Crystal; Space group; Functional; Remark; Result
PdCo3GeSi3; R3; N12; -; "unit cell volume (hexagonal axes) 283.9 Å³; number of formula units Z 3; volume per atom 11.83 Å³"
ε-TeI4; -; BLYP; it relaxed far from the starting structure; "unit cell volume (80 atoms) 16030 Å³; volume per atom 200.4 Å³"